Computed values

r2SCAN run on YMo3B7 (space group Pnma) finished: Y 4d projected DOS at the Fermi level (states/eV per Y atom) = 0.19, Mo 4d projected DOS at the Fermi level (states/eV per Mo atom) = 0.57, B 2p projected DOS at the Fermi level (states/eV per B atom) = 0.086
r2SCAN run on Eu₂TiF₈ (space group C2/m) finished: Eu 5d projected DOS at the Fermi level (states/eV per Eu atom) = 0.020, Eu 4f projected DOS at the Fermi level (states/eV per Eu atom) = 4.10, Ti 3d projected DOS at the Fermi level (states/eV per Ti atom) = 1.36, F 2p projected DOS at the Fermi level (states/eV per F atom) = 0.035
r2SCAN run on Cu5Zn2Ga2 (space group C2/m) finished: Cu 3d projected DOS at the Fermi level (states/eV per Cu atom) = 0.091, Zn 3d projected DOS at the Fermi level (states/eV per Zn atom) = 0.009, Ga 4s projected DOS at the Fermi level (states/eV per Ga atom) = 0.069, Ga 4p projected DOS at the Fermi level (states/eV per Ga atom) = 0.43
r2SCAN run on TaNi₃S₄ (space group P-43m) finished: Ni 3d projected DOS at the Fermi level (states/eV per Ni atom) = 0.66, Ta 5d projected DOS at the Fermi level (states/eV per Ta atom) = 0.088, S 3p projected DOS at the Fermi level (states/eV per S atom) = 0.11